Simulation summary

According to r2SCAN+rVV10, Rb2Ag2VTe4 (space group C222) has an E_above_hull of 36 meV per atom, a cohesive energy (E_coh) of 3.19 eV atom⁻¹, an electronic density of states at the Fermi level N(EF) of 0.26 per eV per atom, a bare Sommerfeld coefficient of 5.40 mJ/(mol K²), a density of 5.28 g cm⁻³ and a formation enthalpy with spin-orbit coupling of -0.639 eV atom⁻¹.
At the r2SCAN+DMFT at 600 K with a fixed double counting level, TiVCrC (space group P4/nmm) (double counting: fixed, bands: r2scan, kelvin: 600) shows a spectral weight on magnetic ions normalised to the total at the poorer edge of the DMFT energy gap, assigned 0 if there is no gap or a broad band sets it of 0.00 % and an electronic heat capacity coefficient by DMFT of 14.0 mJ/(mol K²).
At the r2SCAN level, La11Ni4Zn9 (space group Cmmm) shows an E_above_hull of 0.0 meV per atom, a cohesive energy (E_coh) of 3.46 eV atom⁻¹, an electronic density of states at the Fermi level N(EF) of 0.73 per eV per atom, a bare Sommerfeld coefficient of 41.3 mJ/(mol K²) and a density of 6.78 g cm⁻³.
According to r2SCAN, La2MgGeN (space group P4/mmm) has an E_above_hull of 99 meV per atom, a cohesive energy (E_coh) of 4.59 eV atom⁻¹, an electronic density of states at the Fermi level N(EF) of 0.49 per eV per atom, a bare Sommerfeld coefficient of 5.80 mJ/(mol K²) and a density of 5.77 g cm⁻³.
According to r2SCAN, ScRh2P2 (space group I4/mmm) has an E_above_hull of 102 meV per atom, a cohesive energy (E_coh) of 5.42 eV atom⁻¹, an electronic density of states at the Fermi level N(EF) of 0.41 per eV per atom, a bare Sommerfeld coefficient of 4.85 mJ/(mol K²) and a density of 7.11 g cm⁻³.
At the r2SCAN level, Sc8NiSn2 (space group C2/m) shows an E_above_hull of 102 meV per atom, a cohesive energy (E_coh) of 4.31 eV atom⁻¹, an electronic density of states at the Fermi level N(EF) of 0.87 per eV per atom, a bare Sommerfeld coefficient of 22.5 mJ/(mol K²), a density of 4.47 g cm⁻³ and a formation enthalpy with spin-orbit coupling of -0.366 eV atom⁻¹.
According to r2SCAN, LaRuGa4 (space group Pmma) has an E_above_hull of 48 meV per atom, a cohesive energy (E_coh) of 4.18 eV atom⁻¹, an electronic density of states at the Fermi level N(EF) of 0.38 per eV per atom, a bare Sommerfeld coefficient of 5.34 mJ/(mol K²) and a density of 7.56 g cm⁻³.
According to PET-OMAD-S (machine-learned potential), Cu2InGaSe4 (space group I-4) has a mean linear thermal expansivity at room temperature of 7.195 ppm/°C, a heat-capacity-weighted average of the mode Grüneisen parameters at room temperature of 0.784, a heat capacity at constant pressure (300 K) of 191.36 J/(mol K) and a standard entropy at 298.15 K of 310.56 J/(mol K).
At the a learned potential, harmonic, on a structure that the potential relaxed and DFT didn't level, Ta3Cu2 (space group I4/mmm) shows an ω_upper/ω_lower of the lowest phonon gap (MLIP, 1 if none) of 1, a zero-point energy from a machine-learned potential of 27.1 meV per atom and a S_vib (298 K, MLIP) of 178.5 J/(mol K).
According to r2SCAN, Ca2AlNbO6 (space group P2_1/c) has a vibrational entropy at 50 K of 6 J/(mol K), a vibrational entropy at 100 K of 33 J/(mol K), a vibrational entropy at 200 K of 106 J/(mol K), a vibrational entropy at 298 K of 173 J/(mol K), a vibrational entropy at 600 K of 321 J/(mol K) and a vibrational entropy at 1000 K of 443 J/(mol K).
At the r2SCAN level, Ca8InN4 (space group I4/m) shows an E_above_hull of 31 meV per atom, a cohesive energy (E_coh) of 3.80 eV atom⁻¹, an electronic density of states at the Fermi level N(EF) of 0.21 per eV per atom, a bare Sommerfeld coefficient of 6.6 mJ/(mol K²) and a density of 2.92 g cm⁻³.
According to r2SCAN, LaNiAsN (space group P4/nmm) has an E_above_hull of 0.0 meV per atom, a cohesive energy (E_coh) of 5.08 eV atom⁻¹, an electronic density of states at the Fermi level N(EF) of 0.33 per eV per atom, a bare Sommerfeld coefficient of 3.12 mJ/(mol K²) and a density of 7.46 g cm⁻³.
According to r2SCAN+rVV10, Rb2LiPdBr6 (space group R-3m) has an E_above_hull of 37 meV per atom, a cohesive energy (E_coh) of 2.96 eV atom⁻¹, an electronic density of states at the Fermi level N(EF) of 0.21 per eV per atom, a bare Sommerfeld coefficient of 5.0 mJ/(mol K²) and a density of 4.42 g cm⁻³.
At the r2SCAN level, YZnGa3 (space group C2) shows an E_above_hull of 36 meV per atom, a cohesive energy (E_coh) of 3.29 eV atom⁻¹, an electronic density of states at the Fermi level N(EF) of 0.22 per eV per atom, a bare Sommerfeld coefficient of 2.55 mJ/(mol K²) and a density of 6.55 g cm⁻³.
According to r2SCAN, AgMn4S8 (space group F-43m) has an E_above_hull of 20 meV per atom, a cohesive energy (E_coh) of 3.75 eV atom⁻¹, an electronic density of states at the Fermi level N(EF) of 0.33 per eV per atom, a bare Sommerfeld coefficient of 10.1 mJ/(mol K²) and a density of 3.91 g cm⁻³.
At the r2SCAN level, TaFeNiRh (space group Pmmm) shows an E_above_hull of 42 meV per atom, a cohesive energy (E_coh) of 6.00 eV atom⁻¹, an electronic density of states at the Fermi level N(EF) of 0.34 per eV per atom, a bare Sommerfeld coefficient of 3.16 mJ/(mol K²), a density of 12.54 g cm⁻³ and a formation enthalpy with spin-orbit coupling of -0.324 eV atom⁻¹.
At the r2SCAN level, Sc2PtSn (space group P2_1/m) shows an E_above_hull of 0.0 meV per atom, a cohesive energy (E_coh) of 5.29 eV atom⁻¹, an electronic density of states at the Fermi level N(EF) of 0.19 per eV per atom, a bare Sommerfeld coefficient of 1.76 mJ/(mol K²), a density of 8.06 g cm⁻³ and a formation enthalpy with spin-orbit coupling of -1.036 eV atom⁻¹.
According to r2SCAN, FeSn2 with Ag on 2 of 8 Fe sites and In on 6 of 16 Sn sites has an excess volume relative to the pure elements of -9.67 %, an enthalpy of formation of 0.0630 eV/atom and a formation energy relative to competing phases of 0.0740 eV/atom.
At the r2SCAN+U level, layered perovskite Rb2NiF4 shows a vibrational entropy at 50 K of 21.0 J/(mol K), a vibrational entropy at 100 K of 68.6 J/(mol K), a vibrational entropy at 200 K of 152.6 J/(mol K), a vibrational entropy at 298 K of 213.5 J/(mol K), a vibrational entropy at 600 K of 329.0 J/(mol K) and a vibrational entropy at 1000 K of 416.5 J/(mol K).
At the r2SCAN level, Ba(NH3)(BH4)2 (space group Pnma) shows a vibrational entropy at 50 K of 21 J/(mol K), a vibrational entropy at 100 K of 61 J/(mol K), a vibrational entropy at 200 K of 136 J/(mol K), a vibrational entropy at 298 K of 195 J/(mol K), a vibrational entropy at 600 K of 332 J/(mol K) and a vibrational entropy at 1000 K of 464 J/(mol K).
According to r2SCAN, BaNiCuP2 (space group I-4m2) has an E_above_hull of 35 meV per atom, a cohesive energy (E_coh) of 4.21 eV atom⁻¹, an electronic density of states at the Fermi level N(EF) of 0.59 per eV per atom, a bare Sommerfeld coefficient of 7.00 mJ/(mol K²) and a density of 5.67 g cm⁻³.
As measured, Ca3Al2O6 (Pa-3) has a standard entropy of 49.1 cal/(mol K) (298 K). According to r2SCAN, Ca3Al2O6 (space group I4/mmm) has a vibrational entropy at 50 K of 6 J/(mol K), a vibrational entropy at 100 K of 36 J/(mol K), a vibrational entropy at 200 K of 118 J/(mol K), a vibrational entropy at 298 K of 191 J/(mol K), a vibrational entropy at 600 K of 354 J/(mol K) and a vibrational entropy at 1000 K of 487 J/(mol K).
At the PBEsol+DMFT level, VNi (space group R-3m) shows a γ of 5.702 mJ/(mol K²).
According to r2SCAN, BaMgSn (space group Pnma) has a vibrational entropy at 50 K of 21.3 J/(mol K), a vibrational entropy at 100 K of 54.0 J/(mol K), a vibrational entropy at 200 K of 99.0 J/(mol K), a vibrational entropy at 298 K of 127.5 J/(mol K), a vibrational entropy at 600 K of 178.8 J/(mol K) and a vibrational entropy at 1000 K of 216.9 J/(mol K).
At the PBEsol+DMFT level, Co3Pt3Cu (space group Cm) ([001]–[010] shear strain: +6.75%) shows a γ of 125.72 mJ/(mol K²).
At the r2SCAN+rVV10 level, K2MnU2Te6 (space group C2/m) shows an E_above_hull of 59 meV per atom, a cohesive energy (E_coh) of 3.95 eV atom⁻¹, an electronic density of states at the Fermi level N(EF) of 0.18 per eV per atom, a bare Sommerfeld coefficient of 4.5 mJ/(mol K²), a density of 5.66 g cm⁻³ and a formation enthalpy with spin-orbit coupling of -1.008 eV atom⁻¹.
At the PET-OMat, harmonic, at constant volume, on a structure that the potential relaxed and DFT didn't level, Sr2FeAuS4 (space group Pmc2_1) shows a harmonic vibrational heat capacity at T = 298 K using a machine-learning force field (MLFF) of 187.2 J/(mol K).
At the r2SCAN level, Co5Al3 (space group Cmmm) shows an E_above_hull of 26 meV per atom, a cohesive energy (E_coh) of 4.68 eV atom⁻¹, an electronic density of states at the Fermi level N(EF) of 0.21 per eV per atom, a bare Sommerfeld coefficient of 3.92 mJ/(mol K²) and a density of 6.83 g cm⁻³.
At the PBEsol+DMFT level, VGaO2 (space group R-3m) shows a γ of 12.944 mJ/(mol K²).
At the r2SCAN+rVV10 level, KPrSiS4 (space group P21) shows a vibrational entropy at 50 K of 25.9 J/(mol K), a vibrational entropy at 100 K of 74.9 J/(mol K), a vibrational entropy at 200 K of 156.1 J/(mol K), a vibrational entropy at 298 K of 214.9 J/(mol K), a vibrational entropy at 600 K of 328.3 J/(mol K) and a vibrational entropy at 1000 K of 415.8 J/(mol K).
According to r2SCAN, KYO2 (space group R-3m) has a heat capacity at 50 K and constant volume of 14.4 J/(mol K), a heat capacity at 100 K and constant volume of 41.2 J/(mol K), a heat capacity at 200 K and constant volume of 73.2 J/(mol K), a heat capacity at 298 K and constant volume of 85.6 J/(mol K), a heat capacity at 600 K and constant volume of 96.0 J/(mol K) and a heat capacity at 1000 K and constant volume of 98.4 J/(mol K).
According to r2SCAN, Hf4AgZn (space group P4/mmm) has an E_above_hull of 0.0 meV per atom, a cohesive energy (E_coh) of 5.12 eV atom⁻¹, an electronic density of states at the Fermi level N(EF) of 0.51 per eV per atom, a bare Sommerfeld coefficient of 7.20 mJ/(mol K²), a density of 12.28 g cm⁻³ and a formation enthalpy with spin-orbit coupling of -0.156 eV atom⁻¹.